formula & symmetry & theory & result \\
\hline
niobium oxytrifluoride (NbOF$_{3}$) & #155 & r²SCAN+rVV10 & volume of the conventional unit cell (hexagonal axes, 45 atoms) 743.9 Å³ \\
HfZr$_{2}$S$_{2}$Te$_{2}$Se$_{2}$ & #8 & r²SCAN+D3(BJ) & conventional cell volume (18 atoms) 478.2 Å³ \\
BaCo2(PO4)2·H2O & C2 & r²SCAN+U & cell volume 376.3 Å³; number of formula units Z 2 \\
Zr$_{3}$Co$_{2}$ & #12 & DFT (r2SCAN) & cell volume V (20 atoms) 359.0 Å³ \\
KAlSe2 & R-3m & PET-OMat-S (machine-learned potential) & cell volume V (hexagonal axes, 12 atoms) 294.0 Å³ \\
ordered Hf$_{0.5}$Ti$_{0.5}$O$_{2}$ & #119 & SevenNet-0 (machine-learned potential) & volume of the conventional unit cell 156.1 Å³; number of atoms in the cell 12 \\
Mo3Be & Pm-3n & DFT (r2SCAN) & volume of the unit cell 112.2 Å³; number of atoms in the cell 8; volume per atom 14.02 Å³ \\
Ca3Pt2Ga & Fd-3m & DFT-PBEsol & unit cell volume (96 atoms) 2087 Å³ \\
LiCdFeF$_{6}$ & #163 & PBE+U & unit-cell volume (Z = 2) 228.2 Å³ \\
Cu$_{4}$InSn & #216 & DFT (r2SCAN) & cell volume 359.0 Å³; number of formula units Z 4 \\
BaCaRu$_{2}$O$_{6}$ & #121 & DFT-PBE & unit cell volume 251.5 Å³; number of formula units Z 2; volume per atom 12.57 Å³ \\
rutile titanium dioxide & - & DFT-PBEsol & unit cell volume 61.95 Å³; number of formula units Z 2 \\
Ag2InGa & P4/mmm & r²SCAN+rVV10+SOC & unit-cell volume 73.56 Å³; number of atoms in the cell 4; volume per atom 18.39 Å³ \\
uranium diarsenide (UAs$_{2}$) & #129 & DFT-PBE & conventional cell volume 127.1 Å³; number of formula units Z 2; volume per atom 21.19 Å³ \\
Mn2LaSrO5 & P4/mmm, No. 123 & r²SCAN+U & volume of the conventional unit cell (18 atoms) 241.0 Å³ \\
Si$_{2}$Sb$_{3}$ & #164 & r²SCAN+rVV10 & unit-cell volume (10 atoms) 294.9 Å³ \\
Al2P2SeS5 & Cm & rVV10 & unit cell volume 466.3 Å³; number of formula units Z 2 \\
KLi$_{2}$SeCl & #107 & DFT-PBEsol & unit cell volume (10 atoms) 226.3 Å³ \\
cubic perovskite CsAuCl$_{3}$ & - & DFT (r2SCAN) & unit cell volume 136.2 Å³; number of formula units Z 1 \\
FeB-type MnB & Pnma & r²SCANh & unit cell volume 67.28 Å³; number of formula units Z 4 \\
TaTiSe4 & P-6m2 & PBE+D3(BJ) & unit-cell volume 123.8 Å³; number of atoms in the cell 6; volume per atom 20.64 Å³ \\
In$_{5}$Cl$_{9}$ & #167 & r²SCAN+rVV10 & unit cell volume (hexagonal axes, Z = 6) 2250 Å³ \\
LaB6 & Pm-3m & DFT (r2SCAN) & volume of the unit cell 71.60 Å³; number of formula units Z 1 \\
TiRuCoAl & Pmmm & hybrid DFT (HSE06) & volume of the conventional unit cell (4 atoms) 51.38 Å³; volume per atom 12.84 Å³ \\